Calculated properties

Ga2ZnGeN4 (space group I-4)
functional: r2SCANh
unit cell volume (16 atoms): 180.0 Å³

Cd2TlBO3BrCl (space group R3)
functional: MACE-MPA-0 (machine-learned potential)
cell volume V (hexagonal axes): 727.3 Å³
number of formula units Z: 3

Be2Cr2Co (space group Pnnm)
functional: PBE
conventional cell volume: 197.4 Å³
number of atoms in the cell: 20

SnNb2GaSb2 (space group P-4m2)
functional: PET-OMat-S (machine-learned potential)
unit-cell volume (Z = 1): 124.5 Å³

ordered Hf0.25Zr0.75O2 (space group I-42m)
functional: PBE
cell volume V (24 atoms): 273.9 Å³

Cs2NiO2 (space group I4/mmm)
functional: BEEF-vdW
unit-cell volume (10 atoms): 284.1 Å³

Ni (nickel) (space group Fm-3m)
functional: revPBE
unit cell volume: 44.48 Å³
number of atoms in the cell: 4

PtNi2Fe (space group I-4m2)
functional: r2SCAN
unit cell volume (Z = 2): 97.92 Å³

β-cobalt metal
functional: MEAM (force field)
unit cell volume (4 atoms): 44.23 Å³

SnSi3CGe3 (space group R3m)
functional: PBE
unit-cell volume (hexagonal axes, Z = 3): 484.9 Å³

Mg2ThSi2 (space group P-3m1)
functional: r2SCAN
volume of the unit cell (Z = 1): 118.7 Å³

OsVSr4O8 (space group Cmmm)
functional: PBE+U
unit cell volume (Z = 2): 390.9 Å³

Nb2Pt3 (space group Immm)
functional: r2SCAN+rVV10
unit cell volume: 159.0 Å³
number of atoms in the cell: 10

Cu2S3 (space group P-1)
functional: PBE
volume of the unit cell: 190.1 Å³
number of formula units Z: 2
volume per atom: 19.01 Å³

VO(PO4) (space group P4/n)
functional: r2SCAN+rVV10
unit-cell volume (14 atoms): 153.0 Å³

Bi4GeTe7 (space group P-3m1)
functional: BEEF-vdW
conventional cell volume: 431.9 Å³
number of atoms in the cell: 12